Computed values

DFT-r2SCAN predicts that Mg2Ir2Ge3 in C2/m has an electrons per atom (filled shells, Ir 5d) of 8.3, a band centre from the Fermi level (filled shells, Ir 5d) of -3.36 eV, an electrons per atom (filled shells, Ge 4s) of 1.5, a band centre from the Fermi level (filled shells, Ge 4s) of -9.41 eV, an electrons per atom (filled shells, Ge 4p) of 3.0 and a band centre from the Fermi level (filled shells, Ge 4p) of -4.35 eV.